Calculated properties

compound  space group  system  method  remark  result
LaMg3Co  P21/m, No. 11  -  r2SCAN meta-GGA  -  compression modulus 41 GPa
Nb2RhGa3  P63/mmc, No. 194  -  r2SCAN meta-GGA  metallic, and in good metals electrons carry most of the heat  B/G 2.04; longitudinal sound velocity 5.80 km/s; transverse elastic wave velocity vt 3.16 km/s; average sound velocity 3.52 km/s; Debye temperature TD 423 K; minimum lattice thermal conductivity κ_min 1.1 W m⁻¹ K⁻¹
Cr4Rh3Ir2  C2/m, No. 12  -  r2SCAN meta-GGA  -  mean Bader charge on chromium atoms 0.89 e; mean Bader charge on rhodium atoms -0.54 e; mean Bader charge on iridium atoms -0.96 e
NiRe2O8 (nickel perrhenate)  C2/m, No. 12  -  r2SCAN+U+rVV10  -  net spin moment 0.18 μB/atom
ordered Mg0.25Hg0.5Cd0.25Te  I-42m, No. 121  F-for-Te substitution  r2SCAN+rVV10 with HSE06 band edges  -  transition level ε(+1/-1) measured from the VBM 0.90 eV; transition level ε(+1/-1) measured down from the CBM 0.22 eV
Ti2RuMoN4  P-6m2, No. 187  using the Ti2NbMoN4 cell parameters  DFT (PBEsol)  -  mean density of states in a window of roughly ±0.2 eV centred on EF 0.545 states/eV per atom
U2RhC2  I4/mmm  -  r2SCAN meta-GGA  doubtful  volume per atom 15.2 Å^3/atom
ErPdSb  F-43m, No. 216  hole transport  r2SCAN + spin-orbit coupling  The undoped crystal's own electrons and holes change the coefficient by 10 μV/K or more up to 10¹⁸ per cm³ at 300 K, up to 10¹⁹ at 600 K and up to 10²⁰ at 900 K, and the second set's often at heavier doping and lower temperature too. Those values hang on the gap, and on giving electrons and holes the same relaxation time. In the DFT code and without spin-orbit coupling, HSE06 gives these bands a gap of 0.43 eV  Seebeck coefficient (1e+18 cm⁻³ doping, 900 K) 24 μV K⁻¹; Seebeck coefficient (1e+19 cm⁻³ doping, 900 K) 58 μV K⁻¹; Seebeck coefficient (1e+20 cm⁻³ doping, 900 K) 152 μV K⁻¹